Ba5TeS4 (space group P63/mmc) was studied in the RPA on formation and cohesion (on r2SCAN's orbitals), where its cohesive energy in the random-phase approximation equals 4.55 eV per atom and its E_f (RPA) equals -2.34 eV per atom.